Calculated properties

At the DFT (PBEsol) level, MgZnO2 (P3m1, trigonal) shows a volume of the unit cell of 47.31 Å³ and a number of formula units Z of 1.
According to DFT (r2SCAN), SbNbO4 (Cmc2_1, orthorhombic) has a volume of the unit cell (Z = 4) of 333.4 Å³ and a volume per atom of 13.89 Å³.
According to PET-OMat-S (machine-learned potential), MgAg2Al2 (C2/m) has a volume of the unit cell of 178.8 Å³ and a number of atoms in the cell of 10.
At the DFT (PBE) level, cubic ZnIn2S4 (Fd-3m) shows a volume of the unit cell of 1273 Å³ and a number of formula units Z of 8.
At the PET-OMat-S (machine-learned potential) level, W4CrMoN6 (P1, triclinic) shows a volume of the unit cell of 120.5 Å³ and a number of formula units Z of 1.
According to hybrid DFT (HSE06), AlIn4P4Sb (P1) has a volume of the unit cell of 261.3 Å³, a number of formula units Z of 1 and a volume per atom of 26.13 Å³.
According to DFT (r2SCAN), beta-tridymite SiO2 has a volume of the unit cell of 202.7 Å³, a number of atoms in the cell of 12 and a volume per atom of 16.89 Å³.
At the DFT (r2SCAN) level, SrCaNi2P2 (P6_3/mmc, hexagonal) shows a volume of the unit cell of 225.2 Å³, a number of formula units Z of 2 and a volume per atom of 18.77 Å³.